First-principles data

Task: estimate the DFT-r2SCAN result for hexagonal Ba2CrRuO6 in P63mc.
Answer: ΔE_f -2.3 eV atom⁻¹

Task: estimate the r2SCAN+rVV10 result for TcZn15Sn16Sb16P16 in P1.
Answer: ΔE_f -0.1 eV atom⁻¹

Q: What does DFT-r2SCAN give for ScVN2 in R-3m?
A: The ΔE_f is -1.7 eV atom⁻¹.

Q: What does DFT-r2SCAN give for triclinic TiSi2O5 in P-1?
A: The ΔE_f is -2.9 eV atom⁻¹.

Task: estimate the DFT (LDA) result for rhombohedral Cu3S2Se in R3m.
Answer: ΔE_f -0.2 eV atom⁻¹

Q: What does DFT (LDA) give for tetragonal Mg3PtCu2 in P4/mmm (remark: doubtful: it includes the strain energy of another functional's geometry)?
A: The ΔE_f is -0.3 eV atom⁻¹.

In the lab, BaWO4 (I41/a) shows a formation enthalpy of -407.7 kcal/mol (298 K).
Task: estimate the DFT-r2SCAN result for scheelite-type BaWO4 (relaxed from I41/a).
Answer: ΔE_f -2.9 eV atom⁻¹

Task: estimate the DFT (LDA) result for monoclinic CsKCAs2 in Cm (superlattice period 3 + 3) (remark: doubtful: it includes the strain energy of another functional's geometry).
Answer: ΔE_f 0.1 eV atom⁻¹

Task: estimate the r2SCAN+rVV10 result for Pu2I2Cl3 in C2/m.
Answer: ΔE_f -2.1 eV atom⁻¹

Q: What does DFT-r2SCAN give for trigonal CsCrOsO6 in P312?
A: The ΔE_f is -1.6 eV atom⁻¹.

Q: What does HSEsol give for tetragonal Pb15GdPS15 in I4mm?
A: The ΔE_f is -0.6 eV atom⁻¹.

Q: What does r2SCAN+rVV10 give for triclinic Cs2P in P-1?
A: The ΔE_f is -0.4 eV atom⁻¹.

Task: estimate the DFT-r2SCAN result for monoclinic Ti3TaFe2NiIrAs4 in P2.
Answer: ΔE_f -0.7 eV atom⁻¹

Task: estimate the DFT-HSE06 result for rhombohedral HgHfO3 in R-3c.
Answer: ΔE_f -2.2 eV atom⁻¹

Task: estimate the DFT (LDA) result for orthorhombic CdHg2S2Se in Cmc21 (remark: doubtful: it includes the strain energy of another functional's geometry).
Answer: ΔE_f -0.4 eV atom⁻¹

Q: What does MACE-MPA-0 (machine-learned potential) give for monoclinic CuInO2 in C2 (remark: doubtful: it relaxed to a cell whose proportions differ from the given one's by over 8%)?
A: The ΔE_f is -1.0 eV atom⁻¹.